{"compound": "monoclinic calcium aluminum pentahydride", "space_group": "P21/c", "system": "electron carriers", "method": "HSE06+SOC", "Seebeck coefficient at 300 K and a carrier concentration of 1e+18 cm⁻³ [μV K⁻¹]": -458, "Seebeck coefficient at 300 K and a carrier concentration of 1e+19 cm⁻³ [μV K⁻¹]": -264, "Seebeck coefficient at 300 K and a carrier concentration of 1e+20 cm⁻³ [μV K⁻¹]": -100}
{"compound": "ScNiP", "space_group": "Pnma", "system": "electrons", "method": "r2SCAN+SOC", "remark": "The undoped crystal's own electrons and holes change the coefficient by 10 μV/K or more up to 10²⁰ per cm³ at 300 K, up to 10²¹ at 600 K and up to 10²¹ at 900 K, and the second set's often at heavier doping and lower temperature too. Those values hang on the overlap, and on giving electrons and holes the same relaxation time. r2SCAN can close a real gap. HSE06 gives these bands no gap", "Seebeck coefficient at 600 K and a carrier concentration of 1e+18 cm⁻³ [μV K⁻¹]": -34, "Seebeck coefficient at 600 K and a carrier concentration of 1e+19 cm⁻³ [μV K⁻¹]": -37, "Seebeck coefficient at 600 K and a carrier concentration of 1e+20 cm⁻³ [μV K⁻¹]": -62, "Seebeck coefficient at 600 K and a carrier concentration of 1e+21 cm⁻³ [μV K⁻¹]": -102}
{"compound": "orthorhombic CdF6FeTl2", "space_group": "Immm", "method": "r2SCAN+U shifted to the HSE06 gap", "long-wavelength refractive index": 1.80, "high-frequency dielectric constant ε∞": 3.25, "refractive index n (λ = 589 nm)": 1.84, "Δn (long-wavelength limit)": 0.005, "589 nm birefringence": 0.005, "direct absorption onset at α = 1 μm⁻¹ [eV]": 4.59}
{"compound": "Ti4CoNiAs2", "space_group": "Pm", "method": "DFT (r2SCAN)", "ΔEf [eV per atom]": -0.7}
{"compound": "LiAgGa2Se4", "space_group": "I-4", "method": "r2SCAN+SOC", "split-off energy Δso [eV]": 0.26, "valence-band spin splitting [meV]": 11, "spin-splitting coefficient αVB [eV Å]": 0.24, "SOC-induced conduction-band spin splitting [meV]": 0.00}
{"compound": "cubic CuGeNiRh", "space_group": "F-43m", "method": "DFT (r2SCAN)", "interband imaginary permittivity ε″ at 0.5 eV": 38, "interband imaginary permittivity ε″ at 0.75 eV": 21, "interband imaginary permittivity ε″ at 1 eV": 22, "interband imaginary permittivity ε″ at 1.25 eV": 23, "interband imaginary permittivity ε″ at 1.5 eV": 18, "interband imaginary permittivity ε″ at 2 eV": 12}
{"compound": "Ga2Sn2O5", "space_group": "C2/m", "method": "r2SCAN+rVV10", "volume [A^3/atom]": 15}
{"compound": "hexagonal ordered SrCuSi0.5Ge0.5", "space_group": "P-6m2", "method": "mBEEF", "ΔEf [eV per atom]": -0.4}